zincblende CdTe (space group F-43m), missing Te atom next to the H interstitial by r²SCAN => metastable transition level above valence band (0/-1) 0.65 eV
ZrTaS2Te2 (space group P3m1), -2.4% uniaxial strain along [1-100] by WC => density of states within about 0.2 eV of the Fermi level 0.583 states/eV per atom
SrMo3O6(PO4)2 (space group P21/m) by r2SCAN+U and HSE06 => static permittivity 10.7
PtSn4S10 (space group P-3m1) by r2SCAN+D3(BJ) => lattice constant a 3.634 Å, lattice constant c 28.97 Å
CuSb6O8(SO4)2 (space group P-1) by r2SCAN+rVV10 => sizes of spin moments (with spin-orbit coupling, Cu) 0.66 μB
RbCaPSe4 (space group P21/m) by r2SCAN+rVV10 shifted to the HSE06 gap => computed onset above band gap 0.44 eV, onset of direct absorption at 10 per μm 3.44 eV, direct absorption at 589 nm 0.00 per μm, efficiency of an ideal solar cell 0.5 μm thick by direct absorption 4.9 %
Ni4CoLa (space group Cmmm) by r2SCAN + spin-orbit coupling => spin magnetisation 0.43 T
Ti3In2Ga (space group Cmmm) by r²SCAN (remark: metallic, and in good metals electrons carry most of the heat) => bulk over shear modulus 1.59, longitudinal sound speed 5.19 km/s, transverse sound speed 3.04 km/s, mean sound speed 3.37 km/s, Debye temperature 383 K, minimum lattice thermal conductivity 0.92 W/(m K)
MgNbOsAl (space group F-43m) by r²SCAN => vibrational free energy (50 K) 43 meV/atom, vibrational free energy (100 K) 41 meV/atom, vibrational free energy (200 K) 28 meV/atom, vibrational free energy (298 K) 6 meV/atom, vibrational free energy (600 K) -104 meV/atom, vibrational free energy (1000 K) -308 meV/atom
Hg2GeSiAs4 (1 0 1) surface (space group I-4) by r2SCAN+rVV10 => surface energy 0.71 J/m²
Sc3LuC3 (space group Cc) by PBEsol => bulk modulus 117 GPa
Hf6Zr3N (space group Cmc21), (010) surface by r²SCAN => work function 3.70 eV
CaMg4Cu (space group Pmma) by r²SCAN => width of hyperbolic range 0.00 eV, mean interband ε2 from 800 to 2500 nm 40
In8As7P (space group F-43m), p-type conduction by r2SCAN + spin-orbit coupling (remark: The undoped crystal's own electrons and holes change the coefficient by 10 μV/K or more up to 10¹⁸ per cm³ at 300 K, up to 10¹⁹ at 600 K and up to 10¹⁹ at 900 K, and the second set's often at heavier doping and lower temperature too. Those values, of which some even have their sign reversed, hang on the gap, and on giving electrons and holes the same relaxation time. r2SCAN usually makes a gap too narrow. HSE06 gives these bands a gap of 0.47 eV) => Seebeck coefficient at 600 K (doping 1e+18 per cm³) -48 μV/K, Seebeck coefficient at 600 K (doping 1e+19 per cm³) 310 μV/K, Seebeck coefficient at 600 K (doping 1e+20 per cm³) 189 μV/K, Seebeck coefficient at 600 K (doping 1e+21 per cm³) 77 μV/K
Na2Te2O7 (space group Imma), electrons by r2SCAN + spin-orbit coupling => Seebeck coefficient at 600 K (doping 1e+18 per cm³) -481 μV/K, Seebeck coefficient at 600 K (doping 1e+19 per cm³) -286 μV/K, Seebeck coefficient at 600 K (doping 1e+20 per cm³) -116 μV/K
NpP4S12 (space group I4_1/a) by r²SCAN => mean phonon frequency (Np) 91 cm-1, mean phonon frequency (P) 398 cm-1, mean phonon frequency (S) 242 cm-1